First-principles data

crystal & symmetry & functional & remark & result \\
\hline
epsilon-tantalum nitride & No. 189 & HSE06 + spin-orbit coupling & - & ratio of electrical conductivity to relaxation time at 300 K without doping 220 ×10¹⁸ per Ω m s; ratio of electrical conductivity to relaxation time at 600 K without doping 220 ×10¹⁸ per Ω m s; ratio of electrical conductivity to relaxation time at 900 K without doping 220 ×10¹⁸ per Ω m s \\
CuRhSnS4 & Imma & r²SCAN + spin-orbit coupling & The undoped crystal's own electrons and holes change the coefficient by 10 μV/K or more up to 10¹⁸ per cm³ at 600 K and up to 10¹⁹ at 900 K, and the second set's often at heavier doping and lower temperature too. Those values, of which some even have their sign reversed, hang on the gap, and on giving electrons and holes the same relaxation time. r2SCAN usually makes a gap too narrow. HSE06 gives these bands a gap of 1.55 eV & undoped conductivity σ along lattice vector a divided by scattering time τ at 600 K 0.0039 ×10¹⁸ per Ω m s; undoped conductivity σ along lattice vector a divided by scattering time τ at 900 K 0.11 ×10¹⁸ per Ω m s; ratio of b-axis electrical conductivity to relaxation time at 600 K without doping 0.0031 ×10¹⁸ per Ω m s; ratio of b-axis electrical conductivity to relaxation time at 900 K without doping 0.10 ×10¹⁸ per Ω m s; intrinsic c-axis conductivity per unit relaxation time (σc/τ) at T = 600 K 0.0028 ×10¹⁸ per Ω m s; intrinsic c-axis conductivity per unit relaxation time (σc/τ) at T = 900 K 0.092 ×10¹⁸ per Ω m s \\
orthorhombic Zn2Cd3TeSe4 & No. 44 & r²SCAN + spin-orbit coupling & The undoped crystal's own electrons and holes change the coefficient by 10 μV/K or more up to 10¹⁸ per cm³ at 900 K, and the second set's often at heavier doping and lower temperature too. Those values hang on the gap, and on giving electrons and holes the same relaxation time. r2SCAN usually makes a gap too narrow. HSE06 gives these bands a gap of 1.21 eV & undoped conductivity σ along lattice vector a divided by scattering time τ at 600 K 0.0022 ×10¹⁸ per Ω m s; undoped conductivity σ along lattice vector a divided by scattering time τ at 900 K 0.049 ×10¹⁸ per Ω m s; ratio of b-axis electrical conductivity to relaxation time at 600 K without doping 0.0014 ×10¹⁸ per Ω m s; ratio of b-axis electrical conductivity to relaxation time at 900 K without doping 0.032 ×10¹⁸ per Ω m s; intrinsic c-axis conductivity per unit relaxation time (σc/τ) at T = 600 K 0.0015 ×10¹⁸ per Ω m s; intrinsic c-axis conductivity per unit relaxation time (σc/τ) at T = 900 K 0.034 ×10¹⁸ per Ω m s \\
monoclinic gallium(III) selenide & - & r²SCAN + spin-orbit coupling & - & intrinsic σ/τ along the most conductive axis at 900 K 0.00044 ×10¹⁸ per Ω m s; undoped electrical conductivity over relaxation time along the second principal axis at 900 K 0.00029 ×10¹⁸ per Ω m s; undoped σ/τ along the least conducting axis at 900 K 0.00023 ×10¹⁸ per Ω m s \\
triclinic BaP8 & No. 2 & HSE06 + spin-orbit coupling & - & intrinsic σ/τ along the most conductive axis at 900 K 0.0016 ×10¹⁸ per Ω m s; undoped electrical conductivity over relaxation time along the second principal axis at 900 K 0.0013 ×10¹⁸ per Ω m s; undoped σ/τ along the least conducting axis at 900 K 0.00086 ×10¹⁸ per Ω m s \\
monoclinic Ba2SiP2 & No. 14 & HSE06 + spin-orbit coupling & - & intrinsic σ/τ along the most conductive axis at 600 K 0.0026 ×10¹⁸ per Ω m s; intrinsic σ/τ along the most conductive axis at 900 K 0.070 ×10¹⁸ per Ω m s; undoped electrical conductivity over relaxation time along the second principal axis at 600 K 0.0016 ×10¹⁸ per Ω m s; undoped electrical conductivity over relaxation time along the second principal axis at 900 K 0.038 ×10¹⁸ per Ω m s; undoped σ/τ along the least conducting axis at 600 K 0.0015 ×10¹⁸ per Ω m s; undoped σ/τ along the least conducting axis at 900 K 0.037 ×10¹⁸ per Ω m s \\
Cd8Te7Se & F-43m & r²SCAN + spin-orbit coupling & The undoped crystal's own electrons and holes change the coefficient by 10 μV/K or more up to 10¹⁸ per cm³ at 900 K, and the second set's often at heavier doping and lower temperature too. Those values hang on the gap, and on giving electrons and holes the same relaxation time. r2SCAN usually makes a gap too narrow. HSE06 gives these bands a gap of 1.12 eV & ratio of electrical conductivity to relaxation time at 600 K without doping 0.0019 ×10¹⁸ per Ω m s; ratio of electrical conductivity to relaxation time at 900 K without doping 0.041 ×10¹⁸ per Ω m s \\
BaAu2O4 & I41/a & r²SCAN + spin-orbit coupling & The holes are so heavy that they may hop rather than move in bands, which the calculation assumes & ratio of electrical conductivity to relaxation time at 900 K without doping 0.00019 ×10¹⁸ per Ω m s \\